Calculated properties

| compound | symmetry | case | functional | remark | result |
|---|---|---|---|---|---|
| monoclinic Pd2Cu3 | C2/m | - | MS-B86bl | - | D(E) averaged from about 0.4 eV below to about 0.4 eV above E_F 0.454 states/eV per atom |
| monoclinic ScSnF7 | P2_1 | - | r²SCAN | - | average QTAIM charge of Sc 2.32 e; average QTAIM charge of Sn 2.89 e; average QTAIM charge of F -0.74 e |
| cubic In2MnZnF6 | Fm-3m | Al replacing Zn, 1/4 substitution | LDA+U | doubtful: the moment doesn't fit the electron count, so bands are partly filled on this k-mesh | net spin magnetization integrated over the cell 19.89 Bohr magnetons; maximum site-projected spin moment 4.704 Bohr magnetons |
| LuCr2Si2 | I4/mmm | - | r²SCAN | - | V_zz(Lu) -6.14 ×10²¹ V/m²; η_Q(Lu) 0.00; size of the Lu NMR quadrupolar coupling C_Q 518 MHz; highest ν_NQR(Lu) 111 MHz; V_zz(Cr) 2.70 ×10²¹ V/m²; η_Q(Cr) 0.00 |
| c-Si | - | defect pair of a substitutional C dopant and interstitial N | r²SCAN | - | E_b for C_Si (q = 0) + N_i (q = +1) ⇌ (C_Si-N_i) (q = +1) (> 0 is attractive) 0.75 eV; E_b for C_Si (q = 0) + N_i (q = 0) ⇌ (C_Si-N_i) (q = 0) (> 0 is attractive) 0.82 eV; E_b for C_Si (q = 0) + N_i (q = -1) ⇌ (C_Si-N_i) (q = -1) (> 0 is attractive) 0.72 eV |
| cubic Cs2HgPo | Fm-3m | - | r²SCAN+rVV10 | - | energy spacing of the two uppermost valence bands 0.06 eV |
| orthorhombic Ba2LaAlTe5 | Cmc2_1 | - | HSE06 | - | calculated lowest direct bandgap 1.65 eV; bandgap calculated with spin–orbit coupling (SOC) 1.41 eV; calculated minimum direct band gap with spin-orbit coupling 1.41 eV |
| rhombohedral BaAu2Ga | R-3m | - | PBEsol | - | room-temperature resistivity 26 micro-ohm cm |
| monoclinic Rb2WO4 | C2/m | Ba replacing Rb, atomic position 4i: 0.01, 0, 0.24 | r²SCAN with HSE06 band edges | further charges may be stable | number of unpaired electrons (q = +1) 0.00; number of unpaired electrons (q = 0) 1 |
| (001) double perovskite Sr2CuWO6 surface | - | CuWO4-terminated, with O beneath, from the bulk band edges | r²SCAN | - | surface EA 4.5 eV |
| rhombohedral Zn2Ga3Al6 | R-3m | - | r²SCAN | - | bulk elastic modulus 80 GPa |
| AgPtF5 | C2/c | - | HSE06 + spin-orbit coupling | - | intrinsic S at T = 900 K (DOS scattering model) -1121 μV K⁻¹ |